First-principles data

| crystal | symmetry | method | remark | result |
|---|---|---|---|---|
| Zr$_8$Ta$_3$SbO$_{26}$ | Pnc2 | r2SCAN | - | magnetic moment per formula unit 0.00 μB |
| Pt$_2$Hf$_7$N$_6$ | P6$_3$/mmc | r2SCAN | - | net moment 0.00 μB per formula unit |
| LiSrIn$_4$ | Immm | r²SCAN+rVV10 | - | total magnetic moment 0.00 μB per formula unit |
| Zn$_3$RuOs$_2$F$_{18}$ | P3 | SOGGA | another spin order may be lower | total magnetic moment 6.0 μB per formula unit |
| Mg$_5$PrY$_2$ | I4/mmm | PBEsol | another spin order may be lower | magnetic moment 2.57 μB/formula unit |
| BiTh$_2$N$_2$ | I4/mmm | PBEsol | - | total magnetic moment 0.00 μB/formula unit |
| NaLiThTeO$_6$ | P4$_2$/m | r2SCAN | - | total magnetic moment 0.00 μB per formula unit |
| LaNdAl6 | P-6m2 | r2SCAN | 4f moments left out | magnetic moment 0.00 μB/formula unit |
| ScBe13 | Fm-3c | r2SCAN | - | total magnetic moment per formula unit 0.00 μB |
| Cr$_2$Sn$_2$S$_5$ | C2/m | r²SCAN+rVV10 | the magnetic order is undecided | total spin moment 6.00 μB/formula unit |
| Rb2Zn2W3O12 | R3 | r2SCAN | - | magnetic moment 0.00 μB/formula unit |
| Mg2CdZnS4 | I-42m | r²SCAN+rVV10 | - | total magnetic moment 0.00 μB/formula unit |
| C$_4$H$_4$N$_2$ | Pnnm | r²SCAN+rVV10 | - | total magnetic moment per formula unit 0.00 μB |
| VRuCoGa | P4mm | AM05 | another spin order may be lower | magnetic moment per formula unit 0.96 μB |
| PdPtSb$_2$ | P$\bar{3}$m1 | r2SCAN | - | magnetic moment 0.00 μB per formula unit |
| Pd$_4$Al$_3$Ge | R3 | r2SCAN | - | net moment 0.00 μB/formula unit |
| Y$_2$GeSbS$_2$ | P$\bar{4}$m2 | PBEsol | - | net moment 0.00 μB/formula unit |
| EuCd$_2$P$_2$ | P$\bar{3}$m1 | PBEsol | - | total magnetic moment 7.00 μB per formula unit |
| Ba$_6$InN$_2$ | P$\bar{6}$m2 | r2SCAN | - | magnetic moment 0.00 μB/formula unit |
| FeIr | C2/m | r2SCAN | - | magnetic moment 0.00 μB per formula unit |
| Gd$_6$S$_{11}$ | P2 | PBE | - | magnetic moment per formula unit 0.00 μB |
| Co$_4$Ga$_3$Ge | R3 | HSE06 | - | magnetic moment 5.00 μB per formula unit |
| Y$_2$Fe$_2$Si$_2$C | C2/m | r2SCAN | - | magnetic moment per formula unit 0.00 μB |
| Y$_6$ZrS$_8$ | Fm$\bar{3}$m | r2SCAN | - | net magnetic moment 0.00 μB per formula unit |